First-principles data

r²SCAN+rVV10 predicts that MgCa$_2$SbAs (No. 36) (evaluated at temperature T = 300 K) has a lattice thermal conductivity of 3.0 W m-1 K-1, a κ$_L$ (isotopically pure) of 3.1 W m-1 K-1, a κ$_{lat}$ (grain size 100 nm) of 2.1 W m-1 K-1, a phonon thermal diffusivity D$_{ph}$ of 2.1 mm²/s, a volumetric specific heat at constant volume of 1.42 MJ/(m³ K) and a C$_v$-weighted anharmonic phonon linewidth as % of frequency of 1.3.
HSEsol predicts that AgSbSeS (No. 160) has a theoretical bandgap of 0.4 eV.
r²SCAN gives SnInAu (No. 166) an electronic DOS in a window of about ±0.2 eV centered on the Fermi energy of 0.351 states/eV per atom.
r²SCAN gives HfCoCu (Cmcm) an intensity reflection coefficient at 450 nm of 61 %, an intensity reflection coefficient at 550 nm of 59 %, an intensity reflection coefficient at 633 nm of 56 % and an intensity reflection coefficient at 650 nm of 57 %.
r²SCAN+rVV10 predicts that the (110) surface of AuSbTe (C2/c) has a surface energy per unit area of 0.4 J m⁻².
rVV10 predicts that MoSn$_2$SiO$_6$ (No. 146) has an electronic DOS in a window of about ±0.2 eV centered on the Fermi energy of 0.438 states/eV per atom, a spin polarization P close to the Fermi level of 100 %, a Hill-averaged shear modulus G$_H$ of 17.59 GPa, a Young's modulus (Voigt–Reuss–Hill average) of 46.82 GPa, a single-crystal elastic constant C11 of 140.8 GPa and a single-crystal elastic constant C12 of 100.2 GPa.
HSE06+SOC predicts that holes in LaAs$_2$P$_3$ (No. 11) has an absolute Seebeck coefficient S(T = 900 K) at doping level N = 1e+19 cm⁻³ of 18 μV/K, an absolute Seebeck coefficient S(T = 900 K) at doping level N = 1e+20 cm⁻³ of 139 μV/K and an absolute Seebeck coefficient S(T = 900 K) at doping level N = 1e+21 cm⁻³ of 70 μV/K.
r²SCAN+SOC predicts that CdBiI (No. 11) has a spin-splitting energy ΔE (VB) of 0.00 meV, a valence-band spin-splitting strength α$_v$ of 0.00 eV Å, a conduction-band spin splitting of 0.00 meV and a k-linear conduction-band spin-splitting coefficient of 0.00 eV Å.
r²SCAN+rVV10 predicts that In$_2$AsP (No. 115) has a specific heat at constant volume at 298 K of 0.276 kJ/(kg K).
LAK predicts that As substituting for V in scheelite-type ScVO4 (I41/a) (1 in 8) (remark: doubtful: it includes the strain energy of another functional's geometry) has a substitutional energy of 3.8 eV.
r²SCAN gives RhNbTa$_{14}$ (No. 65) an optical absorption per unit volume of a small spherical particle in water between 400 and 700 nm of 16 μm²/μm³ and an optical absorption per unit volume of a small spherical particle in water between 700 and 1350 nm of 4.3 μm²/μm³.
r²SCAN+U+rVV10 and PBEsol+U predicts that Ti$_2$Rb$_3$Br$_9$ (No. 36) (remark: has imaginary modes) has a maximum polar-mode LO frequency ω$_{LO}$ of 304 1/cm.